First-principles data

Ca3Mg9Zn2 (Immm); DFT (r2SCAN); cell volume V (28 atoms): 701.7 Å³